DFT results

According to GFN1-xTB (tight binding), B2NP [P3m1] (external pressure of 3 GPa) has a calculated smallest valence-to-conduction band gap at the same k-point of 1.290 eV.

At the mBJ level, SrSi6N8 [Imm2] shows a calculated smallest valence-to-conduction band gap at the same k-point of 4.813 eV.

At the PBE level, Ge3SiO8 [Immm] shows a calculated smallest valence-to-conduction band gap at the same k-point of 1.818 eV.

According to HSE06@PBE, BeHgS2 [R3m] (+2.4% [0001] uniaxial strain) has a calculated smallest valence-to-conduction band gap at the same k-point of 1.617 eV.